DFT results

When rock-salt HfN (Fm-3m) (at 600 K) is calculated with DFT (r2SCAN), the frequency at which the normalised accumulated lattice thermal conductivity reaches 50% is 93 1/cm and the frequency at which the normalised accumulated lattice thermal conductivity reaches 90% is 139 1/cm.
We ran r²SCAN+U on CuNiFe4O8 (C2/m) (at 300 K) and found that its frequency at which the normalised accumulated lattice thermal conductivity reaches 50% is 71 1/cm and its frequency at which the normalised accumulated lattice thermal conductivity reaches 90% is 177 1/cm.
When NaLiS (P4/nmm) (at 300 K) is calculated with DFT (r2SCAN), the frequency at which the normalised accumulated lattice thermal conductivity reaches 50% is 101 1/cm and the frequency at which the normalised accumulated lattice thermal conductivity reaches 90% is 218 1/cm.
When BiLa₃S₆ (No. 148) (at a temperature of 300 K) is calculated with r²SCAN+rVV10, the frequency at which the normalised accumulated lattice thermal conductivity reaches 50% is 29 1/cm and the frequency at which the normalised accumulated lattice thermal conductivity reaches 90% is 92 1/cm.
When MoCrS₄ (No. 187) (at a temperature of 600 K) is calculated with r²SCAN+rVV10, the frequency at which the normalised accumulated lattice thermal conductivity reaches 50% is 104 1/cm and the frequency at which the normalised accumulated lattice thermal conductivity reaches 90% is 175 1/cm.
When Lu₂CAt₂ (No. 164) (at a temperature of 300 K) is calculated with r²SCAN+rVV10, the frequency at which the normalised accumulated lattice thermal conductivity reaches 50% is 39 1/cm and the frequency at which the normalised accumulated lattice thermal conductivity reaches 90% is 102 1/cm.
We ran r²SCAN+rVV10 on Th3P4-type Th₃As₄ (at a temperature of 600 K) and found that its frequency at which the normalised accumulated lattice thermal conductivity reaches 50% is 50 1/cm and its frequency at which the normalised accumulated lattice thermal conductivity reaches 90% is 105 1/cm.
We ran DFT (r2SCAN) on W₂InNaO₈ (No. 13) (at a temperature of 600 K) and found that its frequency at which the normalised accumulated lattice thermal conductivity reaches 50% is 54 1/cm and its frequency at which the normalised accumulated lattice thermal conductivity reaches 90% is 294 1/cm.
When LaAcO2Te (I4mm) (at 300 K) is calculated with DFT (r2SCAN), the frequency at which the normalised accumulated lattice thermal conductivity reaches 50% is 58 1/cm and the frequency at which the normalised accumulated lattice thermal conductivity reaches 90% is 305 1/cm.
We ran r²SCAN+U on ZnNiAl4O8 (R3m) (at 300 K) and found that its frequency at which the normalised accumulated lattice thermal conductivity reaches 50% is 116 1/cm and its frequency at which the normalised accumulated lattice thermal conductivity reaches 90% is 419 1/cm.
We ran DFT (r2SCAN) on BaZn(CN2)2 (Pbca) (at 300 K) and found that its frequency at which the normalised accumulated lattice thermal conductivity reaches 50% is 31 1/cm and its frequency at which the normalised accumulated lattice thermal conductivity reaches 90% is 73 1/cm.
When IrCa₃O₆ (No. 148) (at a temperature of 300 K) is calculated with DFT (r2SCAN), the frequency at which the normalised accumulated lattice thermal conductivity reaches 50% is 56 1/cm and the frequency at which the normalised accumulated lattice thermal conductivity reaches 90% is 133 1/cm.
When pyrochlore Cd₂Sb₂O₇ (at a temperature of 300 K) is calculated with DFT (r2SCAN), the frequency at which the normalised accumulated lattice thermal conductivity reaches 50% is 53 1/cm and the frequency at which the normalised accumulated lattice thermal conductivity reaches 90% is 216 1/cm.
We ran r²SCAN+rVV10 on AlSb (No. 136) (at a temperature of 300 K) and found that its frequency at which the normalised accumulated lattice thermal conductivity reaches 50% is 50 1/cm and its frequency at which the normalised accumulated lattice thermal conductivity reaches 90% is 94 1/cm.
We ran DFT (r2SCAN) on CuAl3As2Se2 (P-4m2) (at 300 K) and found that its frequency at which the normalised accumulated lattice thermal conductivity reaches 50% is 46 1/cm and its frequency at which the normalised accumulated lattice thermal conductivity reaches 90% is 116 1/cm.
We ran DFT (r2SCAN) on MoCuO₄ (No. 2) (at a temperature of 300 K) and found that its frequency at which the normalised accumulated lattice thermal conductivity reaches 50% is 63 1/cm and its frequency at which the normalised accumulated lattice thermal conductivity reaches 90% is 223 1/cm.
When SnGa₄O₇ (No. 31) (at a temperature of 600 K) is calculated with DFT (r2SCAN), the frequency at which the normalised accumulated lattice thermal conductivity reaches 50% is 39 1/cm and the frequency at which the normalised accumulated lattice thermal conductivity reaches 90% is 201 1/cm.
When CuY₃SiSe₇ (No. 173) (at a temperature of 300 K) is calculated with DFT (r2SCAN), the frequency at which the normalised accumulated lattice thermal conductivity reaches 50% is 36 1/cm and the frequency at which the normalised accumulated lattice thermal conductivity reaches 90% is 110 1/cm.
When CuCaGe₂O₆ (No. 14) (at a temperature of 600 K) is calculated with DFT (r2SCAN), the frequency at which the normalised accumulated lattice thermal conductivity reaches 50% is 67 1/cm and the frequency at which the normalised accumulated lattice thermal conductivity reaches 90% is 192 1/cm.
We ran DFT (r2SCAN) on Sc₂ZnS₄ (No. 227) (at a temperature of 300 K) and found that its frequency at which the normalised accumulated lattice thermal conductivity reaches 50% is 42 1/cm and its frequency at which the normalised accumulated lattice thermal conductivity reaches 90% is 131 1/cm.
When ThLa₂S₅ (No. 62) (at a temperature of 300 K) is calculated with DFT (r2SCAN), the frequency at which the normalised accumulated lattice thermal conductivity reaches 50% is 39 1/cm and the frequency at which the normalised accumulated lattice thermal conductivity reaches 90% is 100 1/cm.
We ran DFT (r2SCAN) on MgBa₃Si₂ (No. 72) (at a temperature of 600 K) and found that its frequency at which the normalised accumulated lattice thermal conductivity reaches 50% is 32 1/cm and its frequency at which the normalised accumulated lattice thermal conductivity reaches 90% is 78 1/cm.
When Na3Mn2SbO6 (C2/m) (at 300 K) is calculated with r²SCAN+U, the frequency at which the normalised accumulated lattice thermal conductivity reaches 50% is 70 1/cm and the frequency at which the normalised accumulated lattice thermal conductivity reaches 90% is 197 1/cm.
We ran DFT (r2SCAN) on AgZnPS4 (I-4) (at 600 K) and found that its frequency at which the normalised accumulated lattice thermal conductivity reaches 50% is 24 1/cm and its frequency at which the normalised accumulated lattice thermal conductivity reaches 90% is 86 1/cm.